Simulation summary

MoN (space group P63/mmc) was studied in G0W0 from r2SCAN, where its G0W0 electron lifetime at 2 eV equals 6.7 fs, its inelastic mean free path (IMFP) of 2 eV electrons from G₀W₀ equals 2.2 nm, its inelastic mean free path (IMFP) of 5 eV electrons from G₀W₀ equals 0.5 nm, its hot-hole lifetime at 2 eV (G0W0) equals 6.9 fs and its hot-hole inelastic mean free path λ$_h$ at 2 eV from one-shot GW equals 3.3 nm.
Within r2SCAN with HSE06 band edges, N on O's site in Cs3LiTi7O16 (space group P1) (site 1a at 0.45 0.33 0.58, in the growth that favours it most) (remark: further charges may be stable) is found to have an energy of formation for net charge +3 with the electron chemical potential at the VBM of -2.35 eV, an energy of formation for net charge +2 with the electron chemical potential at the VBM of -0.86 eV, an energy of formation for net charge +1 with the electron chemical potential at the VBM of 0.79 eV, an energy of formation for net charge 0 with the electron chemical potential at the VBM of 2.46 eV and an energy of formation for net charge -1 with the electron chemical potential at the VBM of 4.06 eV.
Within r2SCAN+D3(BJ)-ATM, Ba4Po3S (space group Pm-3m) is found to have a heat of formation of -1.95 eV/atom.
Within r2SCAN+rVV10, monoclinic Cl$_8$Pa$_2$S (space group C2/m, monoclinic) is found to have a V/N of 34.4 Å3/atom.
Within r2SCAN meta-GGA, hexagonal Al$_3$Cu$_2$Y (space group P6/mmm, hexagonal) is found to have an incompressibility of 108 GPa.
Within HSE06 hybrid DFT, BaSrLa8Si6O26 (space group P3) is found to have a theoretical E$_g$ of 6.48 eV.
monoclinic AuBaCrTe$_3$ (space group P2$_1$/m, monoclinic) was studied in r2SCAN+rVV10, where its Ba 5p electron count per atom (filled states) equals 6.0, its centre of gravity of the occupied Ba 5p states with respect to the top of the valence band equals -14.07 eV, its Au 5d electron count per atom (filled states) equals 9.8, its centre of gravity of the occupied Au 5d states with respect to the top of the valence band equals -4.58 eV, its Cr 3d electron count per atom (filled states) equals 4.8 and its centre of gravity of the occupied Cr 3d states with respect to the top of the valence band equals -2.74 eV.
SmCoSi (space group P4/nmm) was studied in r2SCAN meta-GGA, where its V/N equals 18.4 Å3/atom.
Within r2SCAN meta-GGA, hexagonal AlCa$_3$Na$_3$P$_4$ (space group P6$_3$mc, hexagonal) (at a temperature of 300 K) is found to have a median phonon MFP for thermal transport of 31 nm, a median group velocity of heat-carrying phonons of 3.2 km s⁻¹ and a median phonon lifetime (heat-carrying modes) of 10 ps.
Within vdW-DF3-opt2, Mo at the Ti position ($\mathrm{Mo_{Ti}}$) in rhombohedral Al$_4$Cu$_2$Ti (space group R3m, rhombohedral) (1/4 substitution) is found to have a density of electronic states g(E) within roughly 0.4 eV on either side of the Fermi level of 0.487 states/eV per atom.
Within HSE06 hybrid DFT, a random alloy of (Fe$_{0.75}$Rh$_{0.25}$)$_2$O$_3$ (space group R$\bar{3}$c, rhombohedral) is found to have a theoretical E$_g$ of 2.31 eV.
monoclinic Bi$_2$K$_3$LaS$_6$ (space group C2/m, monoclinic) was studied in r2SCAN shifted to the HSE06 gap + SOC, where its theoretical blueshift of the absorption onset from the bandgap equals 0.18 eV, its direct absorption edge (α = 10 μm⁻¹) equals 2.69 eV, its direct contribution to the absorption coefficient at 589 nm equals 0.00 per μm and its photovoltaic efficiency limit of a 0.5 μm film from direct optical transitions equals 11.3 %.